- Y3Au2Ag3 (P-62m): PET-OMat-S (machine-learned potential) incompressibility 73 GPa
- TcAl6 (Cmcm): DFT-r2SCAN incompressibility 117 GPa
- PtAgBi (#216): DFT-r2SCAN incompressibility 102 GPa
- MnRuIrSi (#216): DFT-r2SCAN incompressibility 261 GPa
- SrZn2F6 (C2/m): DFT-r2SCAN incompressibility 64 GPa
- D0a NbNi3: DFT-r2SCAN incompressibility 231 GPa
- MgCoRhGa (F-43m): DFT-r2SCAN incompressibility 137 GPa
- Rh2NiGa (#123): DFT-r2SCAN incompressibility 219 GPa
- ScCuZn2 (#63): DFT-r2SCAN incompressibility 101 GPa
- MgNb2Ru3 (#123): DFT-r2SCAN incompressibility 179 GPa
- Sr3PtIn3Ge2 (P-62m): DFT-r2SCAN incompressibility 57 GPa
- hexagonal close-packed elemental magnesium: DFT-PBEsol incompressibility 38 GPa; vs observed: bulk modulus 34.1 GPa (298 K)
- TlV4O8 (#8): r2SCAN+U incompressibility 155 GPa
- A15 niobium stannide (#223): DFT-PBEsol incompressibility 178 GPa; vs observed: bulk modulus 165 GPa (A15, 35 K, adiabatic)
- Pd2CuIn4 (#166): DFT-r2SCAN incompressibility 85 GPa
- Ti2IrAl3 (P63/mmc): DFT-r2SCAN incompressibility 152 GPa
- ScIr3Al2 (#123): PET-MAD-S 1.6 (machine-learned potential) incompressibility 199 GPa
- Ti4Cu2Ga5 (#10): DFT-r2SCAN incompressibility 122 GPa
- LaYNi4Ga2 (P-6m2): DFT-r2SCAN incompressibility 94 GPa
- Tc2Ru2C (#194): DFT-r2SCAN incompressibility 342 GPa
- Ba3FeW2O12 (#15): r2SCAN+U incompressibility 64 GPa
- YAgCr2O8 (#82): DFT-r2SCAN incompressibility 105 GPa
- C10H4Cl8N2Zn (#102): r2SCAN+rVV10 incompressibility 14 GPa
- MgY3Ir2 (#123): DFT-PBEsol incompressibility 77 GPa